r²SCAN+U+rVV10 gives Fe2PdCl8 (space group C2/m) an electron effective mass along b of 9.9 m₀. DFT-r2SCAN gives Sr3La2UN6 (space group C2/m) a m_e* at 13° from [101] of 1.9 m₀, an electron effective mass along b of 2.3 m₀ and a m_e* at 13° from [10−1] of 2.7 m₀. r²SCAN+rVV10 predicts that C16H26Co2O4P2 (space group P-1) has a m_e* at 8° from [011] of 2.0 m₀, a m_e* at 10° from [01−1] of 3.9 m₀ and an effective mass of electrons at an angle of 9° to the normal of the (100) plane of 23 m₀. r²SCAN+rVV10 gives Rb2LiCdBr5 (space group Cmc21) an electron effective mass m_e* along the a direction of 0.37 m₀, an electron effective mass along b of 0.46 m₀ and an electron mass parallel to the c-axis of 0.54 m₀. r²SCAN+U predicts that Sr2Co(SeO3)3 (space group P-1) has a m_e* at 3° from b of 18 m₀ and a m_e* at 19° from [101] of 36 m₀. DFT-r2SCAN gives KNa4CuO2Te (space group P4/mmm) an in-plane electron effective mass m*_ab of 1.5 m₀ and an electron mass parallel to the c-axis of 0.47 m₀. DFT-r2SCAN predicts that RbK2NaH4 (space group Cmcm) has an electron effective mass m_e* along the a direction of 0.56 m₀, an electron mass parallel to the c-axis of 0.68 m₀ and an electron effective mass along b of 1.2 m₀.